DFT results

Task: estimate the mBEEF result for hexagonal KCoO<sub>2</sub> in P6<sub>3</sub>/mmc.
Answer: hole eff. mass (directional harmonic avg.) 3.807 mₑ

Task: estimate the r²SCAN result for orthorhombic yttrium fluorosulfide in Pnma.
Answer: lattice vibrational free energy at 50 K 42 meV per atom, lattice vibrational free energy at 100 K 39 meV per atom, lattice vibrational free energy at 200 K 25 meV per atom, lattice vibrational free energy at 298 K 1 meV per atom, lattice vibrational free energy at 600 K -113 meV per atom and lattice vibrational free energy at 1000 K -323 meV per atom

Q: What does r²SCAN give for rhombohedral Cu<sub>3</sub>Co<sub>3</sub>Se<sub>8</sub> in R-3m?
A: The shear modulus of elasticity is 32.6 GPa, the elastic modulus (E) is 87.8 GPa, the ν is 0.35, the calculated density is 6.57 g/cc, the bulk modulus B is 94.6 GPa and the universal elastic anisotropy index is 0.06.

Task: estimate the rVV10 result for triclinic C<sub>8</sub>H<sub>10</sub>ClN<sub>3</sub>O in P-1 (pressure: 1.5 GPa) (remark: without LO-TO splitting).
Answer: highest Γ-point phonon frequency 3429 cm^-1

Q: What does r2SCAN with HSE06 band edges give for Be on B's site in BiB3O6 in Pca21 (site 4a at 0.0 0.82 0.08) (remark: further charges may be stable)?
A: The zero-phonon energy for electron capture at a centre of charge 0 is 4.37 eV, the reorganisation energy λ for electron capture by a centre of charge 0 is 1.20 eV, the average vibrational quantum for electron capture by a centre of charge 0 is 92 meV, the classical nonradiative multiphonon (NMP) barrier for electron capture in charge state 0 is 2.10 eV, the PL peak position for radiative electron capture by the 0 charge state is 3.17 eV and the free-to-bound emission linewidth at room temperature (electron capture in charge state 0) is 0.81 eV.

Q: What does PET-OMAD-S (machine-learned potential) give for tetragonal TaMoN in P4/nmm (remark: without LO-TO splitting)?
A: The highest Γ-point phonon frequency is 616 cm^-1.

Task: estimate the PBEsol result for cubic CdRhNiPb in F-43m.
Answer: near-Fermi-level density of states (DOS, window half-width ≈ 0.2 eV) 0.815 states/eV per atom and mean magnitude of the group velocity on the Fermi surface 4.281 10⁵ m/s

Task: estimate the HSE06 + SOC result for negative charge carriers (e⁻) in β-cristobalite silica in Fd-3m.
Answer: thermoelectric power at room temperature and a carrier density of 1e+18 cm⁻³ -428 μV/K, thermoelectric power at room temperature and a carrier density of 1e+19 cm⁻³ -236 μV/K and thermoelectric power at room temperature and a carrier density of 1e+20 cm⁻³ -81 μV/K

Task: estimate the r2SCAN+rVV10 with HSE06 band edges result for the Vac<sub>Te</sub> defect in orthorhombic BaTeS<sub>3</sub> in Pnma (at the allowed chemical potentials that minimize its formation energy).
Answer: defect formation enthalpy with the Fermi energy at midgap 0.76 eV

Q: What does r²SCAN give for monoclinic Ca<sub>2</sub>Pt<sub>2</sub>Sn in C2/c?
A: The absorptive part of the interband relative permittivity at 0.5 eV is 35, the absorptive part of the interband relative permittivity at 0.75 eV is 20, the absorptive part of the interband relative permittivity at 1 eV is 22, the absorptive part of the interband relative permittivity at 1.25 eV is 17, the absorptive part of the interband relative permittivity at 1.5 eV is 17 and the absorptive part of the interband relative permittivity at 2 eV is 14.

Task: estimate the r2SCAN and r2SCAN+rVV10 result for SbP5 in Cm (remark: signs depend on the cell's orientation).
Answer: electrooptic constant r<sub>42</sub> 0.75 pm/V, electrooptic constant r<sub>62</sub> 0.56 pm/V, electrooptic constant r<sub>23</sub> 0.33 pm/V and electrooptic constant r<sub>21</sub> 0.03 pm/V

Q: What does r²SCAN give for orthorhombic perovskite potassium cadmium fluoride?
A: The electron effective mass along a is 0.50 mₑ, the electron effective mass along [010] is 0.50 mₑ and the electron m* (∥ c) is 0.50 mₑ.